First-principles data

r²SCAN gives CaY$_2$Te$_8$Se$_2$ in P$\bar{4}$m2 a transport spin polarisation P$_t$ (negative for minority spin) of 0.00 %, a lowest Drude plasma frequency in any crystal direction of 0.24 eV, an ω$_p$ (maximum over directions) of 8.70 eV, a ρ$_{0λ}$ of 15.8 10⁻¹⁶ Ω m², a product of bulk resistivity and mean free path along the most favourable axis of 10.5 10⁻¹⁶ Ω m² and a root-mean-square Fermi speed ⟨v_F²⟩^(1/2) of 15.59 10⁵ m/s.